Simulation summary

With r2SCAN+rVV10, we obtain for Ca<sub>2</sub>CuZn<sub>2</sub>Sb<sub>3</sub> (P6<sub>3</sub>/mmc, No. 194) a lightness (L*) of 76, an a* coordinate in CIELAB color space of -4, a b* of 1 and a CIELAB chroma C* of 5.
With r2SCAN+rVV10, we obtain for TlBr<sub>4</sub> (C2/m, No. 12) a m<sub>h</sub>* at 5° from [101] of 1.3 m₀, a m<sub>h</sub>* at 12° from [10−1] of 6.7 m₀ and a hole effective mass along b of 20 m₀.
With r2SCAN, we obtain for Ir$_2$PrB$_2$ (Fddd) a formation energy from the elements of -0.82 eV per atom.
Calculations on Cs2UO2F4 (C2/m) with r2SCAN shifted to the HSE06 gap yield a refractive index (589 nm, 34° from c) of 1.55, a refractive index along the b axis at 589 nm of 1.57 and a refractive index at 589 nm in a direction 35° from the a axis of 1.69.
With r2SCAN+rVV10, we obtain for the (0 1 2) facet of NbAgRb$_2$Se$_4$ (Fddd) a γ<sub>surf</sub> of 0.26 J m⁻².
Calculations on Mg<sub>14</sub>ZnCoO<sub>16</sub> (Pmmm, No. 47) with r2SCAN+U yield a second-order elastic constant C<sub>11</sub> of 307 GPa, a second-order elastic constant C<sub>12</sub> of 101 GPa, a second-order elastic constant C<sub>13</sub> of 102 GPa, a second-order elastic constant C<sub>22</sub> of 306 GPa, a second-order elastic constant C<sub>23</sub> of 103 GPa and a second-order elastic constant C<sub>33</sub> of 305 GPa.
With r2SCAN+rVV10, we obtain for Ti<sub>Mo</sub> (site 1 of 3) in Mo<sub>3</sub>VS<sub>3</sub>Se<sub>5</sub> (P3m1, No. 156) (1/9 substitution) an electronic DOS in a window of about ±0.4 eV centered on the Fermi energy of 0.310 states/eV per atom, a spin polarization near E<sub>F</sub> of -6.04 % and a largest on-site spin moment of 1.056 Bohr magnetons.
Calculations on LuZrO<sub>3</sub>F (Pc, No. 7) with r2SCAN yield a crystallographic density D<sub>x</sub> of 7.62 g/cm3 and a cohesion energy of 7.12 eV per atom.